DFT results

Q: What does DFT-PBEsol give for SnSiGe2 in P-4m2, #115?
A: The conventional cell volume is 98.60 Å³ and the number of formula units Z is 1.

Task: estimate the DFT-PBEsol result for MgCd3S3Se in Pmmm, #47.
Answer: unit cell volume 159.3 Å³, number of atoms in the cell 8 and volume per atom 19.92 Å³

Q: What does DFT-r2SCAN give for fcc nickel?
A: The unit cell volume (4 atoms) is 42.22 Å³.

Task: estimate the DFT-r2SCAN result for hexagonal Fe3Ge.
Answer: unit cell volume (Z = 2) 98.08 Å³